[DFT-r2SCAN] YInSn (Cmcm): zz component of the Sn electric-field-gradient tensor in its principal axis system = 19.4 ×10²¹ V/m², asymmetry parameter η of the Sn EFG tensor = 0.80
[DFT-r2SCAN] trigonal Mo2GdTlO8 (No. 164): zz component of the Mo electric-field-gradient tensor in its principal axis system = 0.79 ×10²¹ V/m², asymmetry parameter η of the Mo EFG tensor = 0.00, Mo NQCC (absolute value) = 0.418 MHz, highest-frequency Mo NQR line = 0.125 MHz
[DFT-r2SCAN] TiNb(PO4)3 (R3c): zz component of the Ti electric-field-gradient tensor in its principal axis system = 0.50 ×10²¹ V/m², asymmetry parameter η of the Ti EFG tensor = 0.00, Ti NQCC (absolute value) = 3.00 MHz, highest-frequency Ti NQR line = 0.644 MHz, zz component of the Nb electric-field-gradient tensor in its principal axis system = 2.47 ×10²¹ V/m², asymmetry parameter η of the Nb EFG tensor = 0.00
[r2SCAN+rVV10] orthorhombic La2PS (No. 59): zz component of the P electric-field-gradient tensor in its principal axis system = 0.57 ×10²¹ V/m², asymmetry parameter η of the P EFG tensor = 0.83, zz component of the S electric-field-gradient tensor in its principal axis system = 0.32 ×10²¹ V/m², asymmetry parameter η of the S EFG tensor = 0.86, S NQCC (absolute value) = 0.539 MHz, highest-frequency S NQR line = 0.301 MHz
[DFT-r2SCAN] rhombohedral barium cyanamide: zz component of the Ba electric-field-gradient tensor in its principal axis system = 16.6 ×10²¹ V/m², asymmetry parameter η of the Ba EFG tensor = 0.60, Ba NQCC (absolute value) = 94.7 MHz, highest-frequency Ba NQR line = 50.1 MHz, zz component of the C electric-field-gradient tensor in its principal axis system = -3.92 ×10²¹ V/m², asymmetry parameter η of the C EFG tensor = 0.08
[DFT-r2SCAN] orthorhombic RhSc2Y (No. 62): zz component of the Rh electric-field-gradient tensor in its principal axis system = 12.3 ×10²¹ V/m², asymmetry parameter η of the Rh EFG tensor = 0.10
[DFT-r2SCAN] hexagonal Fe6YbGe6 (No. 191): zz component of the Fe electric-field-gradient tensor in its principal axis system = -3.36 ×10²¹ V/m², asymmetry parameter η of the Fe EFG tensor = 0.79
[r2SCAN+rVV10] tetragonal RhSrSi (No. 129): zz component of the Sr electric-field-gradient tensor in its principal axis system = -4.12 ×10²¹ V/m², asymmetry parameter η of the Sr EFG tensor = 0.00, Sr NQCC (absolute value) = 30.4 MHz, highest-frequency Sr NQR line = 5.07 MHz, zz component of the Rh electric-field-gradient tensor in its principal axis system = 1.05 ×10²¹ V/m², asymmetry parameter η of the Rh EFG tensor = 0.00
[DFT-r2SCAN] β-AlYbB4: zz component of the Al electric-field-gradient tensor in its principal axis system = 0.51 ×10²¹ V/m², asymmetry parameter η of the Al EFG tensor = 0.67, Al NQCC (absolute value) = 1.82 MHz, highest-frequency Al NQR line = 0.508 MHz
[DFT-r2SCAN] monoclinic CrDyPrN4 (No. 11): zz component of the Cr electric-field-gradient tensor in its principal axis system = 2.67 ×10²¹ V/m², asymmetry parameter η of the Cr EFG tensor = 0.38, Cr NQCC (absolute value) = 9.68 MHz, highest-frequency Cr NQR line = 4.95 MHz
[r2SCAN+U] CaNiRhO4 (C2/c): zz component of the Ca electric-field-gradient tensor in its principal axis system = 5.18 ×10²¹ V/m², asymmetry parameter η of the Ca EFG tensor = 0.11, Ca NQCC (absolute value) = 5.11 MHz, highest-frequency Ca NQR line = 1.09 MHz, zz component of the Ni electric-field-gradient tensor in its principal axis system = 6.16 ×10²¹ V/m², asymmetry parameter η of the Ni EFG tensor = 0.74
[DFT-r2SCAN] monoclinic Sc5CsS8 (No. 12): zz component of the Cs electric-field-gradient tensor in its principal axis system = 9.21 ×10²¹ V/m², asymmetry parameter η of the Cs EFG tensor = 0.59, Cs NQCC (absolute value) = 0.764 MHz, highest-frequency Cs NQR line = 0.158 MHz
[DFT-r2SCAN] hexagonal Ni4NdB (No. 191): zz component of the B electric-field-gradient tensor in its principal axis system = -0.46 ×10²¹ V/m², asymmetry parameter η of the B EFG tensor = 0.00, B NQCC (absolute value) = 0.450 MHz, highest-frequency B NQR line = 0.225 MHz
[r2SCAN+rVV10] CuAuTe2 (C2/m): zz component of the Cu electric-field-gradient tensor in its principal axis system = 1.20 ×10²¹ V/m², asymmetry parameter η of the Cu EFG tensor = 0.80, Cu NQCC (absolute value) = 6.37 MHz, highest-frequency Cu NQR line = 3.51 MHz, zz component of the Te electric-field-gradient tensor in its principal axis system = 20.2 ×10²¹ V/m², asymmetry parameter η of the Te EFG tensor = 0.00
[DFT-r2SCAN] hexagonal RaGeTeO6 (No. 188): zz component of the Ra electric-field-gradient tensor in its principal axis system = -41.3 ×10²¹ V/m², asymmetry parameter η of the Ra EFG tensor = 0.00, zz component of the Ge electric-field-gradient tensor in its principal axis system = 0.71 ×10²¹ V/m², asymmetry parameter η of the Ge EFG tensor = 0.00, Ge NQCC (absolute value) = 3.35 MHz, highest-frequency Ge NQR line = 0.559 MHz
[DFT-r2SCAN] Sr2Pt6BSb (R-3m): zz component of the Sr electric-field-gradient tensor in its principal axis system = 2.09 ×10²¹ V/m², asymmetry parameter η of the Sr EFG tensor = 0.00, Sr NQCC (absolute value) = 15.4 MHz, highest-frequency Sr NQR line = 2.56 MHz, zz component of the Sb electric-field-gradient tensor in its principal axis system = -11.3 ×10²¹ V/m²
[DFT-r2SCAN] Pd8Sn2S (Immm): zz component of the Sn electric-field-gradient tensor in its principal axis system = -7.59 ×10²¹ V/m², asymmetry parameter η of the Sn EFG tensor = 0.19, zz component of the S electric-field-gradient tensor in its principal axis system = -1.10 ×10²¹ V/m², asymmetry parameter η of the S EFG tensor = 0.68, S NQCC (absolute value) = 1.85 MHz, highest-frequency S NQR line = 0.992 MHz
[DFT-r2SCAN] cubic Pt4LaCa (No. 216): zz component of the Ca electric-field-gradient tensor in its principal axis system = 0.00 ×10²¹ V/m², zz component of the La electric-field-gradient tensor in its principal axis system = 0.00 ×10²¹ V/m²
[DFT-r2SCAN] cubic MnCu3NaS4 (No. 215): zz component of the S electric-field-gradient tensor in its principal axis system = -0.89 ×10²¹ V/m², asymmetry parameter η of the S EFG tensor = 0.00, S NQCC (absolute value) = 1.49 MHz, highest-frequency S NQR line = 0.747 MHz
[r2SCAN+rVV10] Cs2MgU2Te6 (C2/m): zz component of the Cs electric-field-gradient tensor in its principal axis system = -9.10 ×10²¹ V/m², asymmetry parameter η of the Cs EFG tensor = 0.02, Cs NQCC (absolute value) = 0.755 MHz, highest-frequency Cs NQR line = 0.162 MHz, zz component of the Mg electric-field-gradient tensor in its principal axis system = 0.22 ×10²¹ V/m², asymmetry parameter η of the Mg EFG tensor = 0.70
[DFT-r2SCAN] monoclinic MoAg2O5 (No. 15): zz component of the Mo electric-field-gradient tensor in its principal axis system = -3.89 ×10²¹ V/m², asymmetry parameter η of the Mo EFG tensor = 0.86, Mo NQCC (absolute value) = 2.07 MHz, highest-frequency Mo NQR line = 0.560 MHz
[DFT-r2SCAN] monoclinic Pt7RhB3 (No. 8): zz component of the Rh electric-field-gradient tensor in its principal axis system = 4.79 ×10²¹ V/m², asymmetry parameter η of the Rh EFG tensor = 0.36
[r2SCAN+rVV10] orthorhombic LaCmPo6 (No. 38): zz component of the La electric-field-gradient tensor in its principal axis system = 0.32 ×10²¹ V/m², asymmetry parameter η of the La EFG tensor = 0.29, La NQCC (absolute value) = 1.58 MHz, highest-frequency La NQR line = 0.337 MHz
[DFT-r2SCAN] tetragonal In3Zn4MgLa2 (No. 115): zz component of the La electric-field-gradient tensor in its principal axis system = 6.30 ×10²¹ V/m², asymmetry parameter η of the La EFG tensor = 0.61, La NQCC (absolute value) = 31.4 MHz, highest-frequency La NQR line = 6.47 MHz, zz component of the Mg electric-field-gradient tensor in its principal axis system = -0.93 ×10²¹ V/m², asymmetry parameter η of the Mg EFG tensor = 0.00
[r2SCAN+rVV10] C2O2Cl2 (Pbca): zz component of the C electric-field-gradient tensor in its principal axis system = -3.36 ×10²¹ V/m², asymmetry parameter η of the C EFG tensor = 0.84, zz component of the O electric-field-gradient tensor in its principal axis system = -15.5 ×10²¹ V/m², asymmetry parameter η of the O EFG tensor = 0.42, O NQCC (absolute value) = 9.58 MHz, highest-frequency O NQR line = 2.78 MHz
[DFT-r2SCAN] trigonal Cr8Nb3Hf (No. 156): zz component of the Hf electric-field-gradient tensor in its principal axis system = 1.94 ×10²¹ V/m², asymmetry parameter η of the Hf EFG tensor = 0.00, Hf NQCC (absolute value) = 158 MHz, highest-frequency Hf NQR line = 33.9 MHz
[DFT-r2SCAN] tetragonal CsGe (No. 142): zz component of the Ge electric-field-gradient tensor in its principal axis system = -2.10 ×10²¹ V/m², asymmetry parameter η of the Ge EFG tensor = 0.37, Ge NQCC (absolute value) = 9.95 MHz, highest-frequency Ge NQR line = 1.64 MHz
[r2SCAN+U] Na2Sr3NpO6 (C2/m): zz component of the Na electric-field-gradient tensor in its principal axis system = 0.56 ×10²¹ V/m², asymmetry parameter η of the Na EFG tensor = 0.27, Na NQCC (absolute value) = 1.41 MHz, highest-frequency Na NQR line = 0.711 MHz
[DFT-r2SCAN] monoclinic Pt5Pd5Mo2 (No. 12): zz component of the Mo electric-field-gradient tensor in its principal axis system = 2.81 ×10²¹ V/m², asymmetry parameter η of the Mo EFG tensor = 0.45, Mo NQCC (absolute value) = 1.50 MHz, highest-frequency Mo NQR line = 0.433 MHz
[DFT-r2SCAN] LaPt3Ga6 (P21/m): zz component of the La electric-field-gradient tensor in its principal axis system = 4.98 ×10²¹ V/m², asymmetry parameter η of the La EFG tensor = 0.38, La NQCC (absolute value) = 24.8 MHz, highest-frequency La NQR line = 5.24 MHz
[DFT-r2SCAN] rhombohedral Hf3InF15 (No. 167): zz component of the In electric-field-gradient tensor in its principal axis system = -1.11 ×10²¹ V/m², asymmetry parameter η of the In EFG tensor = 0.00, In NQCC (absolute value) = 20.6 MHz, highest-frequency In NQR line = 3.44 MHz, zz component of the Hf electric-field-gradient tensor in its principal axis system = -10.4 ×10²¹ V/m², asymmetry parameter η of the Hf EFG tensor = 0.63
[DFT-r2SCAN] tetragonal InMg2Sc3 (No. 123): zz component of the Mg electric-field-gradient tensor in its principal axis system = 0.51 ×10²¹ V/m², asymmetry parameter η of the Mg EFG tensor = 0.04, Mg NQCC (absolute value) = 2.47 MHz, highest-frequency Mg NQR line = 0.740 MHz, zz component of the In electric-field-gradient tensor in its principal axis system = -6.20 ×10²¹ V/m², asymmetry parameter η of the In EFG tensor = 0.23